First-principles data

r²SCAN+rVV10 run on bismuth trichloride (BiCl3) (space group Pnma) finished: ΔH_f = -1.22 eV atom⁻¹; vs measured: BiCl3 (phase not stated): formation enthalpy = -379.1 kJ/mol (298 K)
r²SCAN+D3(BJ) run on Sb4SeTe5 (space group C2/m), nanosheet, 2 layers finished: cleaving energy = 0.33 J/m^2
r²SCAN+rVV10 run on Cl3Cs2Li (space group Cmcm) finished: magnetization M = 0.00 μ_B/atom
DFT-PBE run on antifluorite rubidium sulphide (space group Fm-3m), -0.8% biaxial strain in the (001) plane finished: m_e* = 0.34 m_0